First-principles data

| compound | symmetry | theory | high-energy cut-off of the phonon spectrum [meV] |
|---|---|---|---|
| La3Ga | Pm-3m | r2SCAN | 14 |
| hexagonal Rh6Sn5B2 | P-62m, No. 189 | r2SCAN | 75 |
| hexagonal TmAgSn | P6_3mc, No. 186 | r2SCAN | 22 |
| tetragonal BaMg4In8 | I4/mmm, No. 139 | r2SCAN | 34 |
| ZrTe3 | P21/m | PBEsol + SOC | 27 |
| tetragonal SrPdCuGe2 | I-4m2, No. 119 | r2SCAN | 26 |
| PtGa | P213 | r2SCAN | 29 |
| A15 Mo3Sn | Pm-3n | r2SCAN | 33 |
| tetragonal tricopper silicide (Cu3Si) | I4/mmm, No. 139 | r2SCAN | 38 |
| Y3SnC | Pm-3m | r2SCAN | 63 |
| LaY5In6 | Immm | r2SCAN | 22 |
| hexagonal Hf2TlC | P6_3/mmc, No. 194 | PBEsol + SOC | 78 |
| Y2CuGa3 | P3m1 | r2SCAN | 29 |
| hexagonal YNiP | P6_3/mmc, No. 194 | r2SCAN | 47 |